Computed values

| crystal | space group | method | result |
|---|---|---|---|
| lithium zinc rhenium nitride LiZn₂ReN₄ | No. 31 | r2SCAN meta-GGA | conventional cell volume (Z = 2) 192.8 Å³ |
| InGa₅Al₂P₆Sb₂ | No. 42 | PET-OMat-S (machine-learned potential) | unit-cell volume 1510 Å³; number of atoms in the cell 64 |
| Ni₂PtMn intermetallic | No. 123 | r2SCAN meta-GGA | unit-cell volume 50.22 Å³; number of formula units Z 1 |
| BiInSe2Te | R3m | PET-OMAD-S+D3(BJ) (machine-learned potential) | unit-cell volume (hexagonal axes) 396.7 Å³; number of atoms in the cell 15 |
| LaYAgAl intermetallic | No. 99 | DFT (PBEsol) | unit cell volume 98.26 Å³; number of formula units Z 1; volume per atom 24.57 Å³ |
| thallium barium vanadium oxide Tl₄BaV₂O₈ | No. 166 | r2SCAN meta-GGA | unit cell volume (hexagonal axes, 45 atoms) 851.0 Å³ |
| tin cadmium oxide SnCdO₂ | No. 99 | DFT-LDA | volume of the conventional unit cell (4 atoms) 64.90 Å³ |
| tantalum hafnium carbide Ta₃HfC₄ | No. 47 | r2SCAN+SOC | volume of the unit cell (8 atoms) 91.06 Å³ |
| indium tantalum sulfide InTaS₂ | No. 187 | DFT (PBE) | unit cell volume (4 atoms) 85.96 Å³; volume per atom 21.49 Å³ |
| hafnium molybdenum silicide HfMoSi | No. 62 | DFT (PBE) | volume of the conventional unit cell (Z = 4) 199.3 Å³ |
| CaZr(BO3)2 | R-3 | r2SCAN meta-GGA | volume of the conventional unit cell (hexagonal axes, Z = 3) 339.9 Å³ |
| HfGeO₄ | No. 115 | SevenNet-l3i5 (machine-learned potential) | cell volume 65.05 Å³; number of formula units Z 1; volume per atom 10.84 Å³ |